Within SevenNet-l3i5 (machine-learned potential), Cu2ZnSnS4 in Pmn21 is found to have a cell volume V (16 atoms) of 325.8 Å³ and a volume per atom of 20.36 Å³.
Within BLYP, half-Heusler NiSbY is found to have a cell volume V of 271.2 Å³ and a number of formula units Z of 4.